First-principles data

crystal; symmetry; method; remark; result
SO3; Ama2; r2SCAN+rVV10; -; "volume of the conventional unit cell 201.0 Å³; number of atoms in the cell 16"
tetragonal LaFeCN; #129; OFR2; -; volume of the conventional unit cell (Z = 2) 96.11 Å³
monoclinic BaV2F8; #12; r2SCAN+U; -; volume of the conventional unit cell (22 atoms) 296.8 Å³
rhombohedral Be3ZnSeTe3; #160; GGA-PBEsol; -; unit cell volume (hexagonal axes, Z = 3) 531.8 Å³
tetragonal K5BrI4; #139; PBEsol+D3(BJ); -; "unit cell volume 772.5 Å³; number of formula units Z 2"
monoclinic Ni3BrCl7; #8; r2SCAN+U+rVV10; -; "volume of the unit cell (Z = 2) 464.0 Å³; volume per atom 21.09 Å³"
monoclinic KZrS2F; #11; r²SCAN; -; conventional cell volume (Z = 2) 232.6 Å³
monoclinic K2AuCuTe2; #12; PET-OMat-S+D3(BJ) (machine-learned potential); -; "cell volume V 406.1 Å³; number of atoms in the cell 12; volume per atom 33.84 Å³"
orthorhombic NiSn; #63; r²SCAN; -; volume of the unit cell (8 atoms) 129.2 Å³
orthorhombic RbK2InBi2; #72; r2SCAN+rVV10; -; "volume of the unit cell 1037 Å³; number of formula units Z 4; volume per atom 43.20 Å³"
orthorhombic CsO2Cl; #63; GGA-PBEsol; -; "cell volume V 362.6 Å³; number of atoms in the cell 16"
trigonal ScMnBi2; #164; r²SCAN; -; "unit-cell volume 103.8 Å³; number of formula units Z 1; volume per atom 25.96 Å³"
cubic antiperovskite Ca3SnO; -; WC; -; unit cell volume (Z = 1) 109.5 Å³
trigonal HfNbGaC; #164; SevenNet-l3i5 (machine-learned potential); -; "conventional cell volume 124.2 Å³; number of formula units Z 2"
Na10CaSi12; I-43m; r²SCAN; -; "conventional cell volume (46 atoms) 1043 Å³; volume per atom 22.67 Å³"
rhombohedral Zn2In2S5; #160; MS2; -; unit-cell volume (hexagonal axes, 27 atoms) 593.7 Å³
SiGe2; Pnnm; PET-OMAD-S (machine-learned potential); doubtful: it relaxed to a cell whose proportions differ from the given one's by over 8%; "unit cell volume 107.0 Å³; number of atoms in the cell 6; volume per atom 17.84 Å³"
monoclinic Y6CSe3S2; #12; r²SCAN; -; "unit-cell volume 523.9 Å³; number of formula units Z 2"
MgCuNCl; I-4m2; GGA-PBEsol; -; "unit cell volume 213.1 Å³; number of formula units Z 4; volume per atom 13.32 Å³"
KMn4As3; P4/mmm; r²SCAN; -; "unit cell volume 176.3 Å³; number of atoms in the cell 8"
BaZr2Al2O; P4/mmm; r²SCAN; -; "cell volume 134.0 Å³; number of atoms in the cell 6"
triclinic Cd3Br4Cl2; #2; PET-OMat-S+D3(BJ) (machine-learned potential); -; "unit-cell volume 252.5 Å³; number of atoms in the cell 9"
tetragonal SrSe2; #139; r²SCAN; -; "unit cell volume 180.0 Å³; number of formula units Z 2"
MgPbP2; I-42d; HSE; -; "conventional cell volume 419.3 Å³; number of atoms in the cell 16"